{"formula": "DyMn2Ge2", "sg": "I4/mmm", "xc": "r²SCAN", "remark": "4f moments left out", "relative change in magnetic moment per unit volumetric strain, (dM/M)/(dV/V)": 0.71, "bulk modulus of elasticity [GPa]": 86.2}